Calculated properties

K5Na24Cu in I-42m was studied in DFT-r2SCAN, where its conventional cell volume (60 atoms) equals 2526 Å³ and its volume per atom equals 42.10 Å³.
Within DFT-r2SCAN, α-BaZn2As2 in Pnma is found to have a conventional cell volume (Z = 4) of 463.2 Å³.
Within DFT-r2SCAN, CsF6Ir in R-3m, #166 is found to have a conventional cell volume (hexagonal axes, Z = 3) of 437.6 Å³.
Within MACE-MPA-0 (machine-learned potential), Ba2O6TaV in P4/mmm, #123 is found to have a conventional cell volume (10 atoms) of 139.9 Å³.
Cd2Mn2PAs in P4mm was studied in DFT-PBEsol, where its conventional cell volume equals 99.80 Å³ and its number of formula units Z equals 1.
Within B1WC, wurtsalt N2ZnZr is found to have a conventional cell volume (4 atoms) of 48.14 Å³.
Within DFT-r2SCAN, Cu3SbSe4 in Pc, #7 is found to have a conventional cell volume of 365.6 Å³ and a number of atoms in the cell of 16.
Within r²SCAN0, CrVO4-type InPO4 in Cmcm is found to have a conventional cell volume (Z = 4) of 286.8 Å³.
HgGa2Se2 in C2/m was studied in DFT (LDA), where its conventional cell volume equals 253.2 Å³ and its number of atoms in the cell equals 10.
Within rVV10, Pb5Se4Te in I4/m, #87 is found to have a conventional cell volume of 628.7 Å³, a number of formula units Z of 2 and a volume per atom of 31.44 Å³.
AgCo2Cu in P3m1, #156 was studied in PET-OMat-S (machine-learned potential), where its conventional cell volume equals 51.83 Å³, its number of formula units Z equals 1 and its volume per atom equals 12.96 Å³.
Within DFT (LDA), Li2Ca2BrCl5 in P1 is found to have a conventional cell volume of 220.1 Å³ and a number of atoms in the cell of 10.
GeNi2SiV2 in P4mm, #99 was studied in DFT-PBEsol, where its conventional cell volume equals 74.18 Å³ and its number of formula units Z equals 1.
HfS4Sn in I212121, #24 was studied in DFT-PBE, where its conventional cell volume equals 1214 Å³ and its number of atoms in the cell equals 48.
Within PET-OMat-S (machine-learned potential), CdHgS3Zn in Cm, #8 is found to have a conventional cell volume of 290.9 Å³ and a number of formula units Z of 2.
Within DFT-r2SCAN, Ca2Pt2Tl in Immm, #71 is found to have a conventional cell volume (Z = 2) of 228.3 Å³.